According to EAM (force field), CoPtCu2 (P2/m) has a cell volume (Z = 1) of 47.41 Å³. According to PET-OMAD-S (machine-learned potential), Sc3InGa2N6 (P3m1) has a cell volume (Z = 1) of 161.0 Å³. At the DFT (r2SCAN) level, Ti8C3N4 (P1) shows a cell volume of 155.9 Å³ and a number of atoms in the cell of 15. According to MACE-MPA-0 (machine-learned potential), InGaO2 (P6_3/mmc) has a cell volume of 107.2 Å³, a number of atoms in the cell of 8 and a volume per atom of 13.40 Å³. At the DFT (PBE) level, KNa2Au3Sb2 (R3m) shows a cell volume (hexagonal axes, 24 atoms) of 692.9 Å³. At the hybrid DFT (HSE06) level, post-perovskite CaPtO3 shows a cell volume of 227.0 Å³ and a number of atoms in the cell of 20. According to DFT (r2SCAN), SrCuP2 (Cmcm) has a cell volume (Z = 4) of 299.8 Å³. At the r2SCAN+U level, monoclinic ilvaite CaFe3Si2O8(OH) shows a cell volume (Z = 4) of 673.9 Å³.